When CrNbVO6 (P42nm) is calculated with r2SCAN+U (remark: has imaginary modes), the lowest phonon frequency ω_min (imaginary shown as negative) is -88 1/cm and the maximum phonon frequency is 819 1/cm. When Cd2Ge2AsP3 (C2) is calculated with HSE06, the lowest zone-center optical phonon frequency (negative if imaginary) is 61.37 1/cm.